r2SCAN and r2SCAN+rVV10 run on La5AgSe8 in I-4 finished: high-frequency dielectric constant ε_∞ = 8.55, refraction index = 2.92, n_max − n_min = 0.029, below-gap reflectance = 0.240, electronic polarizability = 62.8 Å³ per formula unit, largest ω_LO among the polar modes = 209 cm⁻¹
r2SCAN+rVV10 run on Zr2TiSe6 in C2/m finished: effective electron mass in the b direction = 0.38 m0, effective mass of electrons at an angle of 21° to [101] = 0.80 m0, effective mass of electrons at an angle of 5° to [10−1] = 1.7 m0
HSE06 run on KAs4O6(N3) in P6/mmm, (10-10) slab, terminated by half a plane of O, with 2 As beneath, from the bulk band edges finished: surface ionization potential (IP) = 5.53 eV
HISS run on TiPd3 in I4/mmm finished: computed E_g = 0.00 eV
r2SCAN+U run on Mg6CoMnO8 in P4/mmm finished: electron effective mass m_n* (density of states) = 17 m0, N_c at 300 K = 1.7e+21 per cm³, energy separation to the next conduction band of the same spin = 0.49 eV, effective mass of holes = 2.3 m0, valence-band density-of-states effective mass = 5.9 m0, effective density of states in the valence band at 300 K = 3.6e+20 per cm³
r2SCAN+U run on LuMnMoO4 in Imma finished: max. atomic moment = 4.09 Bohr magnetons, μ_0M_s = 0.00 T, lowest energy among non-FM spin configurations, referenced to FM = -76.2 meV per magnetic atom
rev-vdW-DF2 run on LaYRu2Co2B4 in C222, -0.75% uniaxial strain along [100] finished: V/N = 13.8 Å³/atom
r2SCAN run on Ba2Zn2B6O13 in P-1 finished: E_hull = 0.0 meV per atom, atomization energy per atom = 6.16 eV/atom, volumetric mass density = 4.01 g/cm3
r2SCAN run on LiBaBO3 in P213 finished: shear elastic modulus = 19 GPa, Young's modulus of elasticity = 52 GPa
PBEsol+DMFT run on HoCo3B2 in P6/mmm, +1.5% uniaxial strain along [11-20] finished: max. long-lived d moment (PM state) = 0.142 Bohr magnetons, maximum short-time (τ = 0) d-shell moment = 1.417 Bohr magnetons, effective mass enhancement = 1.318
HSE06 run on LiTa3O8 in C2/c, (010) slab, terminated by 2 O, with 2 O and Ta beneath, from the bulk band edges finished: CBM depth below vacuum = 3.93 eV
PBEsol run on Mg2AsP7 in P1 finished: aggregate shear-wave velocity V_S = 3.514 km/s, Debye temperature Θ_D from the average sound velocity = 429.7 K
r2SCAN run on wurtzite GaAs in P63mc, +3% biaxial strain in the (11-20) plane, other dimensions held finished: lowest ω_opt(Γ) (< 0 if imaginary) = 64.30 cm⁻¹
HSE06 run on Ta2Te2O11 in Imm2 finished: computed smallest direct band-gap energy E_g,dir = 4.54 eV
DD-RSH-CAM run on platinum tetrafluoride in Fdd2, F_i center finished: (0/−) acceptor level above the valence band = 3.37 eV, (0/−) acceptor level below the conduction band = 2.65 eV
r2SCAN run on ordered ZnSn0.5Si0.5As2 in I-4, at 600 K finished: median phonon mean free path for heat conduction = 99 nm, median phonon group velocity (heat-carrying modes) = 2.4 km/s, thermal-conductivity-weighted median phonon lifetime = 34 ps
r2SCAN run on Fe7Al2Si4 in P6/mmm finished: shear elastic modulus = 87 GPa, Young's modulus of elasticity = 221 GPa
HSE06+D3 run on CdGaAsS in Pca21 finished: magnetic moment = 0.00 μB/atom
LDA run on LaMnSiN in P4/nmm, -3.6% uniaxial strain along [001] finished: total energy per atom referenced to zero strain = 15.61 meV per atom, stress along the uniaxial loading direction (positive for tension) = -9.289 GPa
r2SCAN run on Ca2Mg3Ga in R-3m finished: K_0 = 36 GPa
r2SCAN run on La6BiO12 in R-3 finished: magnetic moment = 0.05 μB/atom
Boltzmann equation in r2SCAN, with Y's mass set to 45 run on Y2Sc2Ga2O in I4/mmm, temperature: 300, mass of: Y, mass: 45.0 (remark: without scattering by electrons; metallic, and in good metals electrons carry most of the heat; the lattice part leaves out scattering by electrons, so may be too high) finished: orientation-averaged phonon thermal conductivity at 300 K from the Boltzmann transport equation using r²SCAN and a modified mass for one element = 10.15 W m⁻¹ K⁻¹, largest principal value of the r2SCAN BTE lattice thermal conductivity tensor at 300 K with the mass of one element artificially altered = 12.84 W m⁻¹ K⁻¹, lattice thermal conductivity along the least conductive direction at 300 K (BTE, r2SCAN, one element's atomic mass modified) = 4.76 W m⁻¹ K⁻¹, lattice thermal conductivity anisotropy κ_max/κ_min at 300 K with one element's mass changed (BTE, r2SCAN) = 2.70, direction-averaged κ_L at 300 K without isotope scattering (r2SCAN phonon BTE, modified atomic mass for one element) = 10.38 W m⁻¹ K⁻¹, a-axis lattice thermal conductivity κ_lat at 300 K with mass substitution on one element (r2SCAN, phonon BTE) = 12.84 W m⁻¹ K⁻¹
r2SCAN run on Cu2TiF8 in C2/m finished: elastic tensor component C44 = 15.7 GPa, elastic tensor component C55 = 16.2 GPa, elastic tensor component C66 = 24.1 GPa, elastic tensor component C15 = -22.4 GPa, elastic tensor component C25 = -3.0 GPa, elastic tensor component C35 = -4.8 GPa
r2SCAN run on Sc2TiGeC in P4/mmm (remark: doubtful) finished: lowest ω_opt(Γ) (< 0 if imaginary) = 102.7 cm⁻¹